We ran LDA on 1T-PtTe$_{2}$ and found that its conventional cell volume is 70.49 Å³ and its number of atoms in the cell is 3.
We ran TM on ZrNi$_{6}$Al (P4/mmm) and found that its conventional cell volume (Z = 1) is 94.16 Å³ and its volume per atom is 11.77 Å³.
When Sc$_{2}$CuSi$_{3}$ (P$\bar{6}$m2) is calculated with r2SCAN, the conventional cell volume is 98.16 Å³ and the number of formula units Z is 1.
When ScAu$_{2}$Si$_{2}$ (I4/mmm) is calculated with HISS, the conventional cell volume is 173.6 Å³ and the number of atoms in the cell is 10.
When Ca3Al3TaSi2O14 (P321) is calculated with r2SCAN, the conventional cell volume is 273.5 Å³ and the number of atoms in the cell is 23.
When Sr$_{2}$Mn$_{2}$ZnSn$_{3}$ (I4mm) is calculated with SevenNet-0 (machine-learned potential), the conventional cell volume is 430.9 Å³ and the number of formula units Z is 2.
When TaVO$_{5}$ (P4/nmm) is calculated with PBEsol, the conventional cell volume (14 atoms) is 182.7 Å³ and the volume per atom is 13.05 Å³.
We ran r2SCAN+rVV10 on Rb$_{2}$KNaO$_{2}$ (Ibam) and found that its conventional cell volume is 473.5 Å³ and its number of formula units Z is 4.
When ZrTaC$_{2}$ (P4/mmm) is calculated with PET-OMat-S (machine-learned potential), the conventional cell volume is 48.10 Å³ and the number of atoms in the cell is 4.
When ordered Ga$_{0.8}$Al$_{0.2}$As (I$\bar{4}$) is calculated with PBEsol, the conventional cell volume (20 atoms) is 460.3 Å³.
When Co$_{3}$IrSb$_{4}$TeSe$_{3}$ (R3) is calculated with HSE06, the conventional cell volume (hexagonal axes) is 679.4 Å³ and the number of atoms in the cell is 36.
When W$_{5}$Mo$_{4}$ (I4/mmm) is calculated with r2SCAN, the conventional cell volume is 285.3 Å³, the number of formula units Z is 2 and the volume per atom is 15.85 Å³.